DFT results

| crystal | symmetry | theory | result |
|---|---|---|---|
| Pt$_2$IrNiSi$_4$ (platinum iridium nickel silicide) | Pm | MACE-MPA-0 (machine-learned potential) | conventional cell volume 114.6 Å³; number of atoms in the cell 8; volume per atom 14.32 Å³ |
| LaMn2Sb2 | P-3m1 | DFT (r2SCAN) | conventional cell volume 134.3 Å³; number of atoms in the cell 5; volume per atom 26.85 Å³ |
| CuInO$_2$ (copper indium oxide) | P6$_3$/mmc | DFT (r2SCAN) | conventional cell volume (8 atoms) 109.7 Å³ |
| Y3Pd3Tl2Bi | Amm2 | DFT (r2SCAN) | conventional cell volume (18 atoms) 404.3 Å³ |